Computed values

HSE03 run on NaHSe (R3m) finished: calculated Eg = 3.29 eV
DFT-r2SCAN run on Sr₂MgS₃ (Pnma) finished: calculated smallest direct band-gap energy Eg,dir = 3.00 eV
DFT-r2SCAN run on LaIrCuAl5 (Imm2) finished: plasma frequency = 4.47 eV, root mean square (RMS) electron velocity on the Fermi surface = 6.65 ×10⁵ m/s, resistivity–mean free path product (ρλ) = 17.2 ×10⁻¹⁶ Ω m², min. plasma freq. = 4.03 eV, largest intraband plasma frequency = 4.84 eV, ρλ product along the best axis = 13.5 ×10⁻¹⁶ Ω m²
DFT-r2SCAN run on NbMoRhPt (Pmmm) finished: Nb-4d N(EF) per eV per Nb atom = 0.43, Mo-4d N(EF) per eV per Mo atom = 0.76, Rh-4d N(EF) per eV per Rh atom = 0.31, Pt-5d N(EF) per eV per Pt atom = 0.21
r²SCAN+rVV10 run on W₂MoTe₄Se₂ (P3m1) finished: formation energy from the elements = -0.27 eV per atom
DFT-r2SCAN run on Ca8N4Se (F-43m), at 300 K finished: frequency at which the normalised accumulated lattice thermal conductivity reaches 50% = 35 cm⁻¹, frequency at which the normalised accumulated lattice thermal conductivity reaches 90% = 127 cm⁻¹
r²SCAN+U run on MgZnNi₄O₈ (C2/m) finished: E_above_hull = 41 meV per atom, ρ = 5.32 g/cc
DFT-r2SCAN run on LiHgPS₄ (I4̄), absolute temperature 300 K finished: frequency at which the normalised accumulated lattice thermal conductivity reaches 50% = 20 cm⁻¹, frequency at which the normalised accumulated lattice thermal conductivity reaches 90% = 113 cm⁻¹
r²SCAN+rVV10 run on cubic MgSe(100) with a chalcopyrite ZnSnSb₂(100) overlayer finished: ideal work of separation = 0.171 J m-2, minimum interfacial distance = 3.10 Å, interface dipole = -0.144 eV
DFT-r2SCAN run on Pt₃CrO₈ (P6₃mc) finished: electric field gradient (EFG) Vzz at chromium nuclei = 4.56 ×10²¹ V/m², EFG asymmetry (Cr) = 0.00, Cr NQCC (absolute value) = 16.5 MHz, Cr NQR frequency ν_NQR (highest line) = 8.27 MHz
r²SCAN+U and HSE06 run on CuCrF5 (C2/c) finished: frequency of the strongest IR mode = 590 cm⁻¹, intensity of the strongest IR band = 862 km/mol, infrared intensity sum = 2405 km/mol, highest longitudinal-optic (LO) polar mode frequency = 754 cm⁻¹
DFT-r2SCAN run on Mg₆Rh₂Pd (P3̄m1) finished: compression modulus = 82 GPa
DFT-r2SCAN run on HfMnGe (Pnma) finished: average volume per atom = 16.5 Å³ per atom
r²SCAN+rVV10 run on Ca3CdSe4 (P4/mmm) finished: n-type DOS effective mass = 0.24 m0, effective DOS Nc (T = 300 K) = 3e+18 per cm³, energy separation between the two lowest conduction bands = 0.83 eV, effective mass of a hole (m*h) = 0.51 m0, valence band DOS mass = 2.0 m0, effective DOS Nv (T = 300 K) = 7.2e+19 per cm³
r²SCAN+rVV10 run on CuZnTe₂ (I4̄2d) finished: absorption cross section per unit volume of a small sphere in water from 400 to 700 nm = 6.5 μm²/μm³, absorption cross section per unit volume of a small sphere in water from 700 to 1350 nm = 31 μm²/μm³
DFT-r2SCAN run on TiNb₂Au (P4/mmm) finished: per-atom electron population of the occupied Ti(3d) states = 2.8, Ti 3d-band center vs. EF (occupied states) = -1.53 eV, per-atom electron population of the occupied Nb(4d) states = 4.4, Nb 4d-band center vs. EF (occupied states) = -1.76 eV, per-atom electron population of the occupied Au(5d) states = 9.4, Au 5d-band center vs. EF (occupied states) = -5.42 eV
r²SCAN+U run on ZrV₂O₆ (Cm) finished: elastic shear modulus = 75.4 GPa, Young's modulus (Y) = 196 GPa
DFT-r2SCAN run on Ni₂Pd₃Pt₂ (C2/m) finished: electric field gradient (EFG) Vzz at nickel nuclei = 3.16 ×10²¹ V/m², Ni NQCC (absolute value) = 12.4 MHz, Ni NQR frequency ν_NQR (highest line) = 6.20 MHz
r²SCAN with HSE06 band edges run on xenotime YPO4 (I41/amd), interstitial Y, in the growth that favours it most finished: formation energy (charge -3, Fermi level at VBM) = 25.89 eV
DFT-r2SCAN run on HfZrTi (P6̄m2) finished: magnetization = 0.028 T, spin polarization at the Fermi level = 5 %
DFT-PBEsol run on Ni2AuIn2 (P3m1), at 4 GPa finished: average volume per atom = 16.1 Å³ per atom
DFT-r2SCAN run on LaY₁₅O₂₄ (C2) (remark: signs depend on the cell's orientation) finished: piezoelectric charge constant (d14) = 0.0 pC/N, piezoelectric charge constant (d16) = 0.9 pC/N, piezoelectric charge constant (d21) = 0.3 pC/N, piezoelectric charge constant (d22) = 0.2 pC/N, piezoelectric charge constant (d23) = 0.0 pC/N, piezoelectric charge constant (d25) = 0.0 pC/N
DFT-r2SCAN run on BaNi₃Zn₂ (P6/mmm) finished: density of states at the Fermi level = 0.38 per eV per atom
DFT-r2SCAN run on NaAu(SO₄)₂ (P2₁/c) finished: average volume of sodium atoms by Bader partitioning = 9.1 Å^3, average volume of gold atoms by Bader partitioning = 18.1 Å^3, average volume of sulfur atoms by Bader partitioning = 3.6 Å^3, average volume of oxygen atoms by Bader partitioning = 15.9 Å^3